Computed values

Crystal & Symmetry & Method & Remark & Net moment [μB/formula unit] \\
\hline
EuPd5 & F-43m & mBEEF & another spin order may be lower & 6.67 \\
tin dioxide (SnO$_2$) & P2$_1$/c, monoclinic & HSE06 & - & 0.00 \\
LiCo$_3$Al$_2$O$_8$ & R3m, rhombohedral & PBE+U & - & 0.00 \\
MnSnSe$_4$ & P2/m, monoclinic & HSE06 & other calculations of this phase find no net moment & 2.99 \\
FeRhIr4 & Amm2 & LDA & another spin order may be lower & 2.28 \\
AgMg$_3$Cl$_8$ & C2/m, monoclinic & r²SCAN+rVV10 & - & 0.00 \\
FeCoAl2 & I41/amd & r²SCAN+rVV10 & doubtful; another spin order may be lower & 0.86 \\
PbGe(AsO$_4$)$_2$ & C2/m, monoclinic & r2SCAN & - & 0.00 \\
Ta$_3$WNi$_4$B$_4$ & Pm, monoclinic & r2SCAN & - & 0.00 \\
LiBeCr$_4$O$_8$ & F$\bar{4}$3m, cubic & r²SCAN+U & the magnetic order is undecided & 5.00 \\
MnNiSe$_2$O$_8$ & P$\bar{3}$m1, trigonal & HSE12s & not the ground state & 7.00 \\
LiMnZnSb2 & I212121 & r2SCAN & - & 4.0 \\
Ag$_2$TeI$_6$ & P$\bar{3}$1m, trigonal & r²SCAN+D4 & - & 0.00 \\
EuFeOsP$_2$ & I$\bar{4}$m2, tetragonal & r2SCAN & - & 0.00 \\
Ca2RhH6 & I4/mmm & r2SCAN & - & 0.00 \\
IrNi3Cu2 & P-3m1 & HSE06 & another spin order may be lower & 3.95 \\
La6Mg2P3S4 & R-3m & r²SCAN+rVV10 & - & 0.00 \\
ErCo2In & Pmma & r2SCAN & 4f moments left out; the magnetic order is undecided & 0.00 \\
VAu$_4$Sb$_3$ & Cmmm, orthorhombic & r²SCAN+rVV10 & - & 0.00 \\
TaOBr2 & Pmmn & vdW-DF-cx & - & 0.00 \\
HfWTi$_2$O$_8$ & Cmm2, orthorhombic & PBE & another spin order may be lower & 1.89 \\
Y$_2$CoTi$_2$N$_5$ & C2/m, monoclinic & r2SCAN & the magnetic order is undecided & 0.00 \\
cubic Laves phase HfCo$_2$ & - & r²SCAN0 & in its own antiferromagnetic order & 0.00 \\
U$_2$CoS$_5$ & C2/c, monoclinic & LDA & - & 3.19 \\
Ti$_6$Ta$_3$Au$_4$C$_6$ & R3m, rhombohedral & r2SCAN & - & 0.00 \\
La$_4$Th$_2$C$_3$ & P$\bar{3}$m1, trigonal & r²SCAN+rVV10 & - & 0.84 \\
FeBiO & R$\bar{3}$m, rhombohedral & AM05 & another spin order may be lower & 3.85 \\
GdPd & Cmcm, orthorhombic & HSE06+D3 & - & 7.35 \\
Mg$_3$Mn$_3$CrO$_8$ & C2/m, monoclinic & PBE+U & another spin order may be lower & 1.17 \\
TiNi$_4$Be$_8$ & I4/mmm, tetragonal & r2SCAN & - & 0.00 \\
BiSeO$_2$ & P4/nmm, tetragonal & r²SCAN+rVV10 & - & 0.00 \\
Cs3AgF5 & P4/mbm & r2SCAN & - & 1.00 \\